Simulation summary

Ga₅NaI₆ (C2/m, monoclinic) by r2SCAN+rVV10 -> Na-site V_zz 0.061 ×10²¹ V/m², η_Q(Na) 0.01, absolute value of the nuclear quadrupole coupling constant of sodium 0.152 MHz, highest nuclear quadrupole resonance frequency of sodium 0.076 MHz
ZnPdPtTi (I4̄m2, tetragonal) by optB88-vdW -> volume 15.0 Å3/atom
NbHf₂Te₂ (I4/mmm, tetragonal) by r2SCAN+rVV10 -> reflectance at 450 nm 41 %, reflectance at 550 nm 41 %, reflectance at 633 nm 39 %, reflectance at 650 nm 39 %
GaInSe₃ (P31c, trigonal) by r2SCAN+rVV10 -> exfoliation energy 16.0 meV/Å²